Computed values

Compound  Space group  Functional  Result
Sn12InAu4  Im-3  DFT (r2SCAN)  average QTAIM charge of Au -1.01 e; average QTAIM charge of In 0.39 e; average QTAIM charge of Sn 0.30 e
BiMn2O2(AsO4)  Pnma  r²SCAN+U  average QTAIM charge of Bi 1.91 e; average QTAIM charge of Mn 1.56 e; average QTAIM charge of As 2.82 e; average QTAIM charge of O -1.31 e
Ca2Ir3In9  Cmcm  DFT (r2SCAN)  average QTAIM charge of Ca 1.35 e; average QTAIM charge of Ir -1.42 e; average QTAIM charge of In 0.17 e
Ir2RhW  Ama2  DFT (r2SCAN)  average QTAIM charge of W 1.28 e; average QTAIM charge of Rh -0.25 e; average QTAIM charge of Ir -0.51 e